DFT results

r²SCAN gives orthorhombic thallium tetrafluoroaluminate [Cmcm, no. 63] a magnetic moment of 0.00 μB per formula unit.